Simulation summary

CuMnGaO4 (P4_122)
functional: r²SCAN+U
magnetic Curie temperature: 108 K
magnetic transition temperature (MFA): 189 K
Curie–Weiss θ: 189 K
spin-wave bandwidth: 57 meV
stiffness constant D in the magnon dispersion E = Dq²: 70 meV Å²
A_ex: 1.2 pJ/m
experiment: CuMnGaO4 (spinel, Fd-3m): Curie-Weiss temperature = -63 K

Sr2Zr7O16 (R-3)
functional: DFT (r2SCAN)
d_NN(Zr–O): 2.04 angstrom
d_NN(Sr–O): 2.54 angstrom

Pb2O(OH)I (C2/m)
functional: r²SCAN+rVV10
average electron effective mass: 0.56 m0

Na3Sr3GaAs4 (P6_3mc)
functional: r²SCAN with spin–orbit coupling
VB split-off energy: 0.26 eV
SOC-induced valence-band spin splitting: 0.00 meV
linear-in-k valence-band spin-splitting parameter: 0.10 eV Å
conduction-band spin splitting: 0.00 meV